Within MACE-MPA-0 (machine-learned potential), ordered Mg<sub>0.5</sub>Zn<sub>0.5</sub>Sc<sub>2</sub>O<sub>4</sub> [No. 216] is found to have a unit cell volume (56 atoms) of 686.0 Å³. V<sub>2</sub>Sb [No. 139] was studied in r2SCAN, where its unit cell volume (Z = 4) equals 231.6 Å³ and its volume per atom equals 19.30 Å³. Within PBEsol, B2 NiAl [Pm-3m] is found to have a unit cell volume of 23.44 Å³ and a number of formula units Z of 1. C<sub>6</sub>H<sub>8</sub>FNS<sub>2</sub> [No. 76] was studied in rVV10, where its unit cell volume (Z = 4) equals 699.7 Å³ and its volume per atom equals 9.718 Å³.